Calculated properties

Q: What does r²SCAN give for Hg₂OF₂ [No. 12]?
A: The crystallographic density D_x is 9.53 g/cm³ and the E_coh per atom is 2.23 eV/atom.

Q: What does r²SCAN+rVV10 give for NaBeF₃ (sodium trifluoroberyllate) [No. 146]?
A: The crystallographic density D_x is 2.44 g/cm³, the E_compound − E_competing phases is 65 meV atom⁻¹ and the E_coh per atom is 4.83 eV/atom.

Task: estimate the PBE result for intermetallic Sc₄Ir₇Sn₆ [No. 229].
Answer: crystallographic density D_x 11.69 g/cm³, E_compound − E_competing phases 13 meV atom⁻¹, E_coh per atom 5.72 eV/atom and electronic DOS g(E_F) 0.42 per eV per atom

Task: estimate the r²SCAN+D4 result for AsTeCl [No. 38].
Answer: crystallographic density D_x 4.00 g/cm³ and E_compound − E_competing phases 134 meV atom⁻¹

Q: What does r²SCAN give for La₃ThON₃ [No. 221]?
A: The crystallographic density D_x is 8.25 g/cm³, the E_coh per atom is 6.38 eV/atom and the electronic DOS g(E_F) is 0.29 per eV per atom.

Q: What does PBEsol give for rock-salt hafnium(III) nitride [No. 225] ((110) in-plane biaxial strain of -1.2%)?
A: The crystallographic density D_x is 14.23 g/cm³, the mean nearest-neighbor separation is 2.224 angstrom, the min. Hf–1NN distance is 2.224 angstrom, the longest Hf–neighbour distance in the first coordination sphere is 2.247 angstrom and the lattice strain Δd/d_0 of the (110) planes is 0.874 %.
Measurements on unstrained HfN (Fm-3m) find a density of 14 g/cm³ (theoretical density).

Task: estimate the r²SCAN result for Sr₂Co₂O₅ (strontium cobalt oxide) [No. 9].
Answer: crystallographic density D_x 5.17 g/cm³ and E_coh per atom 5.13 eV/atom

Q: What does r²SCAN give for intermetallic MnFe₄Co₅ [No. 83]?
A: The crystallographic density D_x is 8.27 g/cm³, the E_compound − E_competing phases is -1 meV atom⁻¹, the E_coh per atom is 4.79 eV/atom and the electronic DOS g(E_F) is 0.18 per eV per atom.